Computed values

When Sc2SbTe in P63/mmc is calculated with r²SCAN, from the Fermi surface, the directionally averaged Drude plasma energy is 3.15 eV.

We ran DFT-PBEsol on a neutral Cu interstitial in RbCa2Cl5 in Immm (32-atom cell, from the pure elements) and found that its energy of formation is 3.4 eV.

We ran r²SCAN+rVV10 on Y6PTe3Se2 in C2/m and found that its interband part of Im ε(ω) at a photon energy of 3 eV is 3.5 and its interband part of Im ε(ω) at a photon energy of 5 eV is 8.9.

We ran DFT-PBEsol on MgLaY in I4mm (+3.38% shear strain between [110] and [001]) and found that its frequency of the lowest Γ-point optical mode (negative values denote imaginary frequencies) is 60.02 cm^-1.

When LaHfPd2 in R-3m is calculated with DFT (r2SCAN), the CIE 1976 lightness is 77, the CIELAB red-green coordinate a* is 3, the b* value is 9 and the CIE 1976 a,b chroma is 10.

We ran r²SCAN+U on VO2(M1) in P21/c and found that its one-dimensional r.m.s. amplitude of vibration of vanadium atoms at 0 K is 0.040 Å and its one-dimensional r.m.s. amplitude of vibration of oxygen atoms at 0 K is 0.054 Å.

We ran DFT (r2SCAN) on SrPt3ZnB in P6/mmm and found that its density of states at the Fermi level is 0.28 per eV per atom.

We ran DFT (r2SCAN) on HgSbOSe in C2 and found that its frequency of the lowest Γ-point optical mode (negative values denote imaginary frequencies) is 10.35 cm^-1 and its orientationally averaged refractive index in the long-wavelength limit is 2.909.

When NbWAl in Imma is calculated with PET-OMat-S (machine-learned potential), the frequency of the lowest Γ-point optical mode (negative values denote imaginary frequencies) is 80.66 cm^-1.

We ran r²SCAN+rVV10 with HSE06 band edges on a Sn_Bi center in BiSb3Se6 in P21/m (in the growth that favours it most) and found that its formation energy (charge +1, Fermi level at VBM) is 0.76 eV, its formation energy (charge 0, Fermi level at VBM) is 0.44 eV and its formation energy (charge -1, Fermi level at VBM) is 0.45 eV.

We ran r²SCAN+rVV10 on Na(H3PO4)(HSO4) in P21 and found that its K/G is 2.01, its speed of sound (longitudinal) is 4.57 km/s, its shear wave velocity is 2.50 km/s, its average sound velocity is 2.79 km/s, its T_Debye is 382 K and its minimum lattice contribution to the thermal conductivity is 1.1 W/m-K.

When FeCo5 in P-3m1 is calculated with DFT (r2SCAN), the absorption cross section per particle volume (C_abs/V) for a small sphere immersed in water, 400 to 700 nm is 16 μm²/μm³ and the absorption cross section per particle volume (C_abs/V) for a small sphere immersed in water, 700 to 1350 nm is 4.8 μm²/μm³.